Simulation summary

When MnSr5S6 [No. 12] is calculated with r²SCAN+rVV10, the distance to the next valence band of its spin is 0.00 eV.
When TaCu2LaBa2O8 [No. 123] is calculated with DFT-r2SCAN, the distance to the next valence band of its spin is 0.00 eV.
We ran r²SCAN+U on Mn9Zn2O13 [No. 2] and found that its distance to the next valence band of its spin is 0.62 eV.
We ran DFT-r2SCAN on OsGdRa2O6 [No. 225] and found that its distance to the next valence band of its spin is 0.27 eV.
We ran r²SCAN+U on MnB2O4 [C2/c] and found that its distance to the next valence band of its spin is 0.00 eV.
When TaIn2Cl6 [No. 139] is calculated with r²SCAN+rVV10, the distance to the next valence band of its spin is 2.31 eV.
We ran r²SCAN+rVV10 on Cr2BaSe4 [No. 59] and found that its distance to the next valence band of its spin is 0.01 eV.
We ran r²SCAN+rVV10 on Y3CeCs4S8 [No. 166] and found that its distance to the next valence band of its spin is 2.03 eV and its distance to the valence top of the other spin is 2.00 eV.
When ordered TiI1.5Br1.5 [No. 6] is calculated with r²SCAN+U+rVV10, the distance to the next valence band of its spin is 0.00 eV.
We ran r²SCAN+U on Sn2MnSr2O8 [No. 12] and found that its distance to the next valence band of its spin is 0.06 eV.
When SnMnAg2S4 [No. 121] is calculated with DFT-r2SCAN, the distance to the next valence band of its spin is 0.00 eV.
We ran DFT-r2SCAN on EuRb3F6 [No. 166] and found that its distance to the next valence band of its spin is 0.00 eV and its distance to the valence top of the other spin is 2.04 eV.
We ran r²SCAN+U on AmFe2Ra3O9 [No. 164] and found that its distance to the next valence band of its spin is 0.00 eV.
We ran DFT-r2SCAN on MgEuF4 [No. 63] and found that its distance to the next valence band of its spin is 0.00 eV.
When PdZnCdF6 [No. 163] is calculated with DFT-r2SCAN, the distance to the next valence band of its spin is 0.00 eV.
We ran r²SCAN+U on Mn3NiCl8 [No. 21] and found that its distance to the next valence band of its spin is 0.00 eV.
We ran r²SCAN+U on NaCeC2O6 [No. 26] and found that its distance to the next valence band of its spin is 0.00 eV and its distance to the valence top of the other spin is 1.84 eV.
When VBiTlI6 [No. 149] is calculated with r²SCAN+U+rVV10, the distance to the next valence band of its spin is 0.00 eV.
We ran r²SCAN+U on MgNiFeO9P2 [No. 62] and found that its distance to the next valence band of its spin is 0.00 eV.